First-principles data

When chalcopyrite ZnGeAs2 in I-42d is calculated with DFT (r2SCAN), the unit cell volume (16 atoms) is 360.8 Å³.